Simulation summary

cadmium zinc sulfide CdZnS2 in Pmn21, No. 31 by r²SCAN+rVV10 -> unit cell volume 175.8 Å³, number of atoms in the cell 8
ZrRh intermetallic in Pnma, No. 62 by PBEsol -> unit cell volume (Z = 4) 141.2 Å³